hexagonal Ba3 Ca1 Ga3 [P6_3/mmc] / r2SCAN / CIELAB lightness L* 77 / a* value -2 / b* coordinate in CIELAB colour space -1 / metric chroma C*_ab 2
AgAuNb2Se4 [P-3m1] / r2SCAN / reflectance at 450 nm 37 % / reflectance at 550 nm 30 % / reflectance at 633 nm 35 % / reflectance at 650 nm 36 %